Within r2SCAN+rVV10, a TaTe4(100)/SrSiO3(10-1) stack (remark: this method failed a lab check: work of separation) is found to have a work of separation of 0.36 J/m². a Ba2PdF6(100)/SrTiO3(100) stack was studied in r2SCAN+rVV10, where its work of separation equals 1.48 J/m², its shortest distance across equals 1.97 Å and its interface dipole equals -0.287 eV. Within r2SCAN+rVV10, a BaZrO3(100)/tetragonal ZrO2(001) stack is found to have a work of separation of 1.52 J/m², a shortest distance across of 1.99 Å and an interface dipole of -0.907 eV. Within r2SCAN+rVV10, a trigonal GeO2(10-11)/YAlO3(100) stack is found to have a work of separation of 1.67 J/m², a shortest distance across of 1.82 Å and an interface dipole of 1.33 eV. Within r2SCAN+rVV10, a TiW(110) [bcc (110)]/Ra(110) stack is found to have a work of separation of 1.60 J/m², a shortest distance across of 3.21 Å and a contact potential of 2.30 eV. Within r2SCAN+rVV10, a LaSn3(100)/Cr2O3(10-11) stack (remark: this method failed a lab check: work of separation) is found to have a work of separation of 2.26 J/m². an Ag(111)/baddeleyite-type ZrO2(001) stack was studied in r2SCAN+rVV10 (remark: this method failed a lab check: a work of adhesion's change between two substrates), where its work of separation equals 0.75 J/m², its work of adhesion (at most twice the metal's surface energy) equals 0.75 J/m² and its contact angle equals 113 degrees. Experiment gives Ag on ZrO2 a work of adhesion of 0.43 J/m² (liquid metal). Within r2SCAN+rVV10, a CeO2(111)/CaMg2As2(0001) stack is found to have a work of separation of 0.860 J/m², a shortest distance across of 2.03 Å and an interface dipole of 0.606 eV.